First-principles data

Crystal & Space group & Method & Result \\
\hline
Dy$_2$Ni$_3$Si$_5$ & Ibam & r2SCAN & free-carrier plasma energy without interband screening 3.37 eV; smallest principal Drude plasma energy ħω_p 2.68 eV; lowest plasmon excitation energy 18.12 eV; fraction of incident sunlight absorbed by an opaque specimen 45 %; light transmittance τ$_v$ of a 10 nm layer 25 %; energy width ΔE of the hyperbolic window 0.00 eV \\
Sr$_2$Pt$_4$InGe$_3$ & P-4m2 & r2SCAN & free-carrier plasma energy without interband screening 4.51 eV; smallest principal Drude plasma energy ħω_p 3.28 eV; lowest plasmon excitation energy 13.44 eV; −ε′/ε″ (633 nm) 0.51; fraction of incident sunlight absorbed by an opaque specimen 36 %; light transmittance τ$_v$ of a 10 nm layer 35 % \\
LaNiAuSn$_2$ & P4/nmm & r2SCAN & free-carrier plasma energy without interband screening 4.72 eV; smallest principal Drude plasma energy ħω_p 3.98 eV; lowest plasmon excitation energy 12.92 eV; fraction of incident sunlight absorbed by an opaque specimen 44 %; light transmittance τ$_v$ of a 10 nm layer 29 %; energy width ΔE of the hyperbolic window 0.00 eV \\
Sc$_3$Al & P6$_3$/mmc & r2SCAN & free-carrier plasma energy without interband screening 2.70 eV; smallest principal Drude plasma energy ħω_p 2.64 eV; lowest plasmon excitation energy 13.57 eV; −ε′/ε″ (633 nm) 0.22; fraction of incident sunlight absorbed by an opaque specimen 46 %; light transmittance τ$_v$ of a 10 nm layer 33 % \\
WMnP$_2$ & P6$_3$/mmc & r2SCAN & free-carrier plasma energy without interband screening 2.94 eV; smallest principal Drude plasma energy ħω_p 2.77 eV; lowest plasmon excitation energy 22.56 eV; fraction of incident sunlight absorbed by an opaque specimen 49 %; light transmittance τ$_v$ of a 10 nm layer 23 %; energy width ΔE of the hyperbolic window 0.00 eV \\
Ba$_2$Pd$_4$Zn$_3$Ga & P-4m2 & r2SCAN & free-carrier plasma energy without interband screening 3.73 eV; smallest principal Drude plasma energy ħω_p 2.53 eV; lowest plasmon excitation energy 10.24 eV; −ε′/ε″ (633 nm) 0.61; fraction of incident sunlight absorbed by an opaque specimen 36 %; light transmittance τ$_v$ of a 10 nm layer 34 % \\
Y$_3$MgRh$_8$ & R3m & r2SCAN & free-carrier plasma energy without interband screening 3.89 eV; smallest principal Drude plasma energy ħω_p 3.70 eV; lowest plasmon excitation energy 9.75 eV; −ε′/ε″ (633 nm) 0.54; fraction of incident sunlight absorbed by an opaque specimen 32 %; light transmittance τ$_v$ of a 10 nm layer 20 % \\
In$_2$Ta$_3$Se$_6$ & P-6m2 & r2SCAN+rVV10 & free-carrier plasma energy without interband screening 1.87 eV; smallest principal Drude plasma energy ħω_p 1.28 eV; lowest plasmon excitation energy 19.86 eV; fraction of incident sunlight absorbed by an opaque specimen 60 %; light transmittance τ$_v$ of a 10 nm layer 38 %; energy width ΔE of the hyperbolic window 0.00 eV \\